First-principles data

Task: estimate the PET-OMAD-S (machine-learned potential) result for cubic Cu3Li [Pm-3m].
Answer: cell volume V 45.64 Å³ and number of atoms in the cell 4

Q: What does r²SCAN give for cubic Zr4BN3 [Pm-3m]?
A: The volume of the conventional unit cell (Z = 1) is 100.9 Å³.

Q: What does PET-OMAD-S (machine-learned potential) give for tetragonal RhTaZr2 [P4/mmm]?
A: The unit cell volume is 73.45 Å³ and the number of formula units Z is 1.

Task: estimate the LDA result for monoclinic ordered W0.25Mo0.75Te2 [Pm].
Answer: unit cell volume 295.7 Å³ and number of atoms in the cell 12

Task: estimate the PET-OMAD-S+D3(BJ) (machine-learned potential) result for 3R-InSe.
Answer: unit-cell volume (hexagonal axes, Z = 6) 327.7 Å³

Q: What does r²SCAN give for VP2 [P6/mmm]?
A: The cell volume (3 atoms) is 38.68 Å³.

Task: estimate the r2SCAN+rVV10 result for rhombohedral MgPbF6 [R-3].
Answer: unit cell volume (hexagonal axes) 314.4 Å³, number of atoms in the cell 24 and volume per atom 13.10 Å³

Task: estimate the HSE result for Sc2Te [I4/mmm].
Answer: unit cell volume 269.8 Å³ and number of formula units Z 4

Q: What does r²SCAN give for monoclinic HfNiCa2O6 [P21/c]?
A: The conventional cell volume (20 atoms) is 224.8 Å³.

Task: estimate the revTPSS result for tetragonal Bi2YO4Cl [P4/mmm].
Answer: cell volume V 132.7 Å³, number of formula units Z 1 and volume per atom 16.59 Å³

Q: What does PET-OMat-S (machine-learned potential) give for AgCuCo2O4 [P-6m2]?
A: The volume of the conventional unit cell (8 atoms) is 84.69 Å³ and the volume per atom is 10.59 Å³.

Task: estimate the SevenNet-0 (machine-learned potential) result for cubic Fe7Co [Fm-3m].
Answer: conventional cell volume 371.0 Å³ and number of atoms in the cell 32

Task: estimate the HSEsol result for CaCuScS3 [P21/m].
Answer: volume of the unit cell 227.4 Å³ and number of formula units Z 2

Task: estimate the GGA-PBE result for orthorhombic Ti2ZrN3 [Immm].
Answer: cell volume 126.3 Å³, number of formula units Z 2 and volume per atom 10.52 Å³

Task: estimate the GGA-PBEsol result for CrB-type ScSi [Cmcm].
Answer: unit cell volume 141.1 Å³ and number of formula units Z 4

Q: What does r²SCAN give for Zn3BeS4 [P-4m2]?
A: The unit-cell volume is 145.8 Å³, the number of formula units Z is 1 and the volume per atom is 18.22 Å³.